orpiment (arsenic(III) sulfide) / QSGW with the vertex / fundamental gap from vertex-corrected quasiparticle self-consistent GW: 3.14 eV / minimum direct band gap from QSGW with vertex corrections: 3.35 eV; vs experiment: band gap = 2.5 eV (monoclinic); As2S3 (phase not stated): smallest direct gap = 2.9 eV (single crystal, optical absorption and reflectivity)